DFT results

- tetragonal GeMgO6Te in #102, temperature: 300: Boltzmann equation in r²SCAN isotropic average of the lattice thermal conductivity at 300 K at the r2SCAN level 23.52 W/m·K, minimum over directions of the lattice thermal conductivity κ_l at 300 K from r2SCAN Boltzmann transport 22.20 W/m·K, κ_L,max/κ_L,min at 300 K (r2SCAN, BTE) 1.18, r2SCAN Boltzmann-equation mean phonon linewidth relative to frequency at 300 K 0.81 %, coherence fraction κ_C/(κ_P + κ_C) at 300 K from r2SCAN BTE calculations 1.52 %
- rhombohedral calcium lead telluride CaPbTe2 in #166, temperature: 300: Boltzmann equation in r²SCAN isotropic average of the lattice thermal conductivity at 300 K at the r2SCAN level 1.37 W/m·K, minimum over directions of the lattice thermal conductivity κ_l at 300 K from r2SCAN Boltzmann transport 1.36 W/m·K, κ_L,max/κ_L,min at 300 K (r2SCAN, BTE) 1.03, mean relative phonon linewidth at 300 K (r2SCAN) 3.3 %, coherence fraction κ_C/(κ_P + κ_C) at 300 K from r2SCAN BTE calculations 7.15 %